Simulation summary

Within DFT-r2SCAN, hexagonal perovskite Ba₃NiIr₂O₉ is found to have a hull distance of 16 meV atom⁻¹, a cohesive energy of 5.25 eV per atom, a D(E_F) of 0.48 per eV per atom, a band value of the electronic specific heat coefficient of 16.8 mJ/(mol K²), a density ρ of 8.16 g/cm3 and a formation energy per atom including spin-orbit coupling of -1.893 eV per atom.

the Sr-Mg-Ga-Al compound SrMgGa₂Al (#119) was studied in DFT-r2SCAN, where its hull distance equals 0.0 meV atom⁻¹, its cohesive energy equals 2.99 eV per atom, its D(E_F) equals 0.24 per eV per atom, its band value of the electronic specific heat coefficient equals 2.80 mJ/(mol K²) and its density ρ equals 4.16 g/cm3.

Within DFT-r2SCAN, the sodium chromium vanadium selenide Na₂CrV₂Se₆ (#12) is found to have a hull distance of 28 meV atom⁻¹, a cohesive energy of 3.78 eV per atom, a D(E_F) of 0.28 per eV per atom, a band value of the electronic specific heat coefficient of 7.2 mJ/(mol K²) and a density ρ of 4.63 g/cm3.

the lanthanum palladium zinc silicide LaPdZnSi₂ (#119) was studied in DFT-r2SCAN, where its hull distance equals 0.0 meV atom⁻¹, its cohesive energy equals 4.56 eV per atom, its D(E_F) equals 0.24 per eV per atom, its band value of the electronic specific heat coefficient equals 2.85 mJ/(mol K²) and its density ρ equals 6.69 g/cm3.

Within DFT-r2SCAN, the Hf-Ta-Ni compound Hf₂TaNi₉ (#123) is found to have a hull distance of 85 meV atom⁻¹, a cohesive energy of 5.58 eV per atom, a D(E_F) of 0.87 per eV per atom, a band value of the electronic specific heat coefficient of 24.7 mJ/(mol K²), a density ρ of 11.83 g/cm3 and a formation energy per atom including spin-orbit coupling of -0.372 eV per atom.

the lanthanum scandium cobalt boride LaScCo₄B₄ (#123) was studied in DFT-r2SCAN, where its hull distance equals 4 meV atom⁻¹, its cohesive energy equals 5.66 eV per atom, its D(E_F) equals 0.30 per eV per atom, its band value of the electronic specific heat coefficient equals 7.1 mJ/(mol K²) and its density ρ equals 6.62 g/cm3.

Within DFT-r2SCAN, the Ir-Au-Sn compound IrAuSn₂ (#164) is found to have a hull distance of 4 meV atom⁻¹, a cohesive energy of 4.49 eV per atom, a D(E_F) of 0.38 per eV per atom, a band value of the electronic specific heat coefficient of 3.60 mJ/(mol K²), a density ρ of 12.41 g/cm3 and a formation energy per atom including spin-orbit coupling of -0.214 eV per atom.

perovskite LiEuH₃ was studied in DFT-r2SCAN, where its hull distance equals 0.0 meV atom⁻¹, its cohesive energy equals 2.76 eV per atom, its D(E_F) equals 0.04 per eV per atom, its band value of the electronic specific heat coefficient equals 0.50 mJ/(mol K²) and its density ρ equals 5.22 g/cm3.

Within DFT-r2SCAN, the Ca-Y-Pt-Au compound CaYPtAu (#38) is found to have a hull distance of 71 meV atom⁻¹, a cohesive energy of 4.86 eV per atom, a D(E_F) of 0.65 per eV per atom, a band value of the electronic specific heat coefficient of 6.12 mJ/(mol K²), a density ρ of 9.28 g/cm3 and a formation energy per atom including spin-orbit coupling of -1.019 eV per atom.

Within DFT-r2SCAN, La2Mg2Ni15 (R-3m) is found to have a hull distance of 53 meV atom⁻¹, a cohesive energy of 4.42 eV per atom, a D(E_F) of 0.82 per eV per atom, a band value of the electronic specific heat coefficient of 36.9 mJ/(mol K²) and a density ρ of 7.95 g/cm3.

the Ca-Ag-Zn compound Ca₂Ag₂Zn₃ (#12) was studied in DFT-r2SCAN, where its hull distance equals 31 meV atom⁻¹, its cohesive energy equals 2.30 eV per atom, its D(E_F) equals 0.45 per eV per atom, its band value of the electronic specific heat coefficient equals 7.49 mJ/(mol K²) and its density ρ equals 5.67 g/cm3.

the Ca-In-Al compound Ca₂InAl (#225) was studied in DFT-r2SCAN, where its hull distance equals 72 meV atom⁻¹, its cohesive energy equals 2.93 eV per atom, its D(E_F) equals 0.44 per eV per atom, its band value of the electronic specific heat coefficient equals 4.20 mJ/(mol K²) and its density ρ equals 3.42 g/cm3.